Simulation summary

Formula, Symmetry, System, Method, Remark, Result
C14H12ClCoN11, P21, -, r2SCAN+rVV10, -, calculated least direct gap 1.80 eV
CuMn₃Ti₄, P4/mmm, -, DFT (r2SCAN), -, interband ε2 (0.5 eV) 60; interband ε2 (0.75 eV) 37; interband ε2 (1 eV) 34; interband ε2 (1.25 eV) 28; interband ε2 (1.5 eV) 25; interband ε2 (2 eV) 23
CdF₆Tc, R3̄, -, hybrid DFT (HSE06), -, calculated least direct gap 4.99 eV
tetragonal β-bismuth oxide, -, "+1% [110] uniaxial strain, lateral dimensions fixed", MACE-MPA-0+D3(BJ) (machine-learned potential), -, "energy relative to the unstrained cell 0.348 meV/atom; uniaxial stress, positive in tension 0.629 GPa"
AlAuLiY, F4̄3m, -, DFT (r2SCAN), -, hole mass (harmonic mean over directions) 0.303 m_e
GeLa₄Se₂Te, P2/m, -, r2SCAN+rVV10, -, colour CIELAB (L*) 59; colour CIELAB (a*) 1; colour CIELAB (b*) 0.00; colour CIELAB (C*) 1
As₇Ni₁₂Sc₂, P6̄, -, DFT (r2SCAN), -, states at the Fermi level per eV per atom of its element (Sc 3d) 0.68; states at the Fermi level per eV per atom of its element (Ni 3d) 0.65; states at the Fermi level per eV per atom of its element (As 4s) 0.026; states at the Fermi level per eV per atom of its element (As 4p) 0.32
bismuth trifluoride (BiF₃), Cmcm, -, BEEF-vdW, -, lowest optical phonon at the zone centre (negative if imaginary) 33.74 cm⁻¹
AgF₄OV(001) surface, P2₁/c, "terminated by F over O, from the bulk band edges", DFT (r2SCAN), -, surface ionization energy 7.43 eV
HfMnV, Imma, -, DFT (r2SCAN), -, elastic constant (C44) 62.3 GPa; elastic constant (C55) 69.4 GPa; elastic constant (C66) 62.2 GPa
Se substituting for Ge at the NiGe(212)/Ge(001) interface, -, 0.78×10¹⁴ cm⁻², DFT (r2SCAN), the Fermi level reaches a band edge; an idealized interface; this method failed its lab check, shift of the electron barrier (doped less clean) -0.10 eV
AgCl₄Hg, P2₁/c, absolute temperature 300 K, r2SCAN+rVV10, -, frequency below which heat is carried (50%) 41 cm-1; frequency below which heat is carried (90%) 105 cm-1